Simulation summary

Task: estimate the r2SCAN result for SnMg2SiN4 [No. 121].
Answer: linear thermal expansion coefficient α_a at 300 K 3.7 ppm/K, linear thermal expansion coefficient α_b at 300 K 3.7 ppm/K and c-axis CTE at 300 K 4.7 ppm/K

Task: estimate the r2SCAN result for GaAgGeSe4 [No. 82] (-1.2% uniaxial strain parallel to [100]).
Answer: low-frequency dielectric constant 10.3

Q: What does HSE06 give for EuCmZrVO6 [No. 8]?
A: The calculated bandgap energy is 0.84 eV.

Task: estimate the r2SCAN result for Zn3Mg3Sc2 [No. 160].
Answer: ΔE_f -0.24 eV per atom